We ran DFT-LDA on GeSnSTe (space group R3m) (shear strain of +3.6% between the [11-20] and [0001] directions) and found that its computed minimum direct band gap is 0.254 eV.
When electron transport in Cd2ZnTe2Se (space group Cmc21) is calculated with r2SCAN+SOC, the maximum PF/τ at room temperature is 1.3 ×10¹⁰ W/(m K² s), the maximum PF/τ at 600 K is 3.4 ×10¹⁰ W/(m K² s) and the maximum PF/τ at 900 K is 6.3 ×10¹⁰ W/(m K² s).
We ran r2SCAN meta-GGA on scheelite-type hafnium germanate (+2.4% biaxial strain in (001), no Poisson relaxation) and found that its computed minimum direct band gap is 4.670 eV.
We ran r2SCAN meta-GGA on La2Rh7P4 (space group Pmn21) and found that its P 3p PDOS per atom integrated over occupied states is 3.4 and its centre of gravity of the occupied P 3p states with respect to the Fermi energy is -4.90 eV.
We ran r2SCAN meta-GGA on Ba2ScPt4Sn3 (space group P-4m2) and found that its interband ε_2 at 3 eV is 8.8 and its interband ε_2 at 5 eV is 6.2.
We ran r2SCAN+rVV10 on Se substituting for S (site 4 of 8) in Ta2WSnS8 (space group P1) (1 in 16) (remark: doubtful: it includes the strain energy of another functional's geometry) and found that its energy of substitution is 0.41 eV.
We ran HSE06 hybrid DFT on AgHP2O6 (space group C2/c) and found that its computed E_g is 4.04 eV.
We ran r2SCANh on vysotskite (PdS) (space group P42/m) and found that its total magnetic moment per atom is 0.00 μ_B/atom.
We ran r2SCAN meta-GGA on Ti6GaC4 (space group Cmcm) and found that its shear modulus is 142 GPa, its Young's modulus E is 344 GPa, its Poisson's ratio is 0.21, its crystallographic density D_x is 5.11 g cm⁻³, its bulk modulus is 197 GPa and its universal anisotropy index A^U is 0.13.
When a (1 1 0) slab of zircon-type calcium chromate(VI) (terminated by 2 O, with CaCr beneath, from the bulk band edges) is calculated with HSE06 hybrid DFT, the surface ionization energy is 8.70 eV.
We ran r2SCAN meta-GGA on MgAgAl (space group Imma) and found that its Ag 4d PDOS per atom integrated over occupied states is 9.8, its centre of gravity of the occupied Ag 4d states with respect to the Fermi energy is -6.06 eV, its Al 3p PDOS per atom integrated over occupied states is 3.1 and its centre of gravity of the occupied Al 3p states with respect to the Fermi energy is -3.56 eV.
When Ca2Cu2Sn3 (space group C2/m) is calculated with r2SCAN meta-GGA, the cell volume per atom is 22.8 Å³ per atom.
When Ti2InGa (space group P4/mmm) is calculated with r2SCAN meta-GGA, the cell volume per atom is 17.2 Å³ per atom.
We ran PET-MAD, on structures that it relaxed and DFT didn't on a (10-17) slab of Pb4SnTe5 (space group R-3m) (remark: on (10−17), S next to Pb, H to Te) and found that its H2S dissociation barrier starting from the gas-phase molecule, with energies and relaxed structures from a machine-learned interatomic potential is 0.24 eV, its ΔE‡(H2S* dissociation, MLIP//MLIP) is 0.71 eV and its energy of the H2S dissociation transition state, optimised and evaluated with a machine-learned interatomic potential is 0.24 eV.
When K6Na3AlSb4 (space group P63/mmc) (for T = 300 K) is calculated with r2SCAN+rVV10, the lattice thermal conductivity κ_L of an individual 100 nm crystallite along the a axis is 0.61 W/(m K), the lattice thermal conductivity along the b axis within a single 100 nm grain is 0.61 W/(m K) and the lattice contribution to the thermal conductivity along c within one grain of size 100 nm is 0.65 W/(m K).
When SrPdZnAl2 (space group I4mm) is calculated with r2SCAN meta-GGA, the lowest optical-branch frequency at the BZ center (negative for an imaginary mode) is 104.0 cm^-1.
We ran r2SCAN meta-GGA on Ce2Co3Si5 (space group Ibam) and found that its average Bader charge of Ce is 1.47 e, its average Bader charge of Co is -0.70 e and its average Bader charge of Si is -0.17 e.
We ran r2SCAN meta-GGA on Li3MgHf12N16 (space group Immm) and found that its total magnetic moment per atom is 0.00 μ_B/atom.
We ran r2SCAN+rVV10 on AgCu2AsS4 (space group I-4) and found that its crystallographic density D_x is 4.72 g cm⁻³, its energy relative to the most stable decomposition products is 54 meV/atom and its energy of cohesion is 3.56 eV atom⁻¹.
We ran HSE06 hybrid DFT on a V_O center in CaZn3O4 (space group Cm) (2a position with (x, y, z) = (0.31, 0, 0.29)) (remark: further charges may be stable) and found that its (2+/0) thermodynamic transition level above the valence band edge is 2.56 eV and its (2+/0) thermodynamic transition level below the conduction band edge is 0.46 eV.
We ran r2SCAN meta-GGA on Ag6RuF12 (space group R-3) and found that its mean onsite force constant of the silver atoms is 94 N/m, its mean onsite force constant of the ruthenium atoms is 725 N/m and its mean onsite force constant of the fluorine atoms is 90 N/m.
We ran r2SCAN meta-GGA on Fe2Ni (space group Cmcm) and found that its electric field gradient V_zz at Ni is 5.36 ×10²¹ V/m², its Ni quadrupolar asymmetry parameter η_Q is 0.03, its Ni quadrupolar coupling magnitude is 21.0 MHz and its highest ν_NQR(Ni) is 10.5 MHz.
When CsSnBrF2 (space group Cm) is calculated with r2SCAN+rVV10 shifted to the HSE06 gap, the direct-transition absorption onset at α = 1 × 10⁴ cm⁻¹ is 4.90 eV, the computed absorption threshold measured from the band-gap energy is 0.53 eV, the direct-transition absorption onset at α = 10 × 10⁴ cm⁻¹ is 5.08 eV, the direct contribution to the absorption coefficient at 589 nm is 0.00 per μm and the photovoltaic efficiency limit of a 0.5 μm film from direct optical transitions is 0.0 %.
We ran r2SCAN and r2SCAN+rVV10 on Ga2TeSe4 (space group I4/m) and found that its static relative permittivity is 18.2.